{"compound": "HfPdGe", "space_group": "Pnma", "method": "PET-OMAD-S (machine-learned potential)", "volume of the conventional unit cell [Å³]": 197.4, "number of atoms in the cell": 12, "volume per atom [Å³]": 16.45}
{"compound": "Ti2Nb2Ru", "space_group": "R-3m", "method": "r2SCAN", "unit cell volume (hexagonal axes) [Å³]": 246.4, "number of atoms in the cell": 15, "volume per atom [Å³]": 16.43}